Co3FeN4 (space group I-42m)
functional: r2SCAN + SOC
MAE density: -1.86 MJ/m³
E$_{MAE}$: -0.30 meV per magnetic atom
spin contribution to the magnetization: 0.20 T

MnZn2Al (space group P4/mmm)
functional: r2SCAN + SOC
MAE density: 0.16 MJ/m³
E$_{MAE}$: 0.055 meV per magnetic atom
μ₀H_a: 0.63 T
magnetic hardness parameter: 0.71
theoretical maximum energy product: 79 kJ/m³
spin contribution to the magnetization: 0.63 T